At the r2SCAN level, monoclinic Eu1 Ge1 Ni1 (space group P21/c) shows a unit cell volume of 243.2 Å³ and a number of atoms in the cell of 12.
At the PBEsol level, monoclinic Ag5 In1 (space group P2/m) shows a volume of the unit cell (6 atoms) of 104.3 Å³.